DFT results

MnCu₂S₃ (space group Fdd2) by r2SCAN -> magnetisation 0.32 T, spin polarisation at Fermi level 91 %
Pa₆CBr₁₅ (space group Im3̄m) by r²SCAN+rVV10 -> magnetisation 0.052 T
Zr4MnZn3 (space group P4/mmm) by r2SCAN -> magnetisation 0.14 T, spin polarisation at Fermi level -20 %
Ni₂Co₇ (space group P3̄1m) by r2SCAN -> magnetisation 1.72 T, spin polarisation at Fermi level -71 %
FeVNb₂ (space group P4/mmm) by r2SCAN -> magnetisation 0.075 T, spin polarisation at Fermi level 15 %
InFe₂Hf₂ (space group Cmmm) by r2SCAN -> magnetisation 0.44 T, spin polarisation at Fermi level -2 %
Fe₂CoRbCl₈ (space group P1̄) by r²SCAN+U+rVV10 -> magnetisation 0.22 T, spin polarisation at Fermi level -100 %
PdCuPbF₆ (space group C2) by r²SCAN+U -> magnetisation 0.082 T
Al₂GaFe₅ (space group I4/mmm) by r2SCAN -> magnetisation 1.40 T, size of the spin polarisation at Fermi level 44 %
Cu₉Y₃Ba₆O₂₀ (space group P1̄) by r2SCAN -> magnetisation 0.004 T, spin polarisation at Fermi level 43 %
CoFe (space group Fd3̄m) by r2SCAN -> magnetisation 2.40 T, spin polarisation at Fermi level -59 % [lab value: CoFe (phase not stated): saturation magnetisation = 2.5 T (300 K)]
CoRuIr2 (space group P4/mmm) by r2SCAN -> magnetisation 0.47 T, spin polarisation at Fermi level -27 %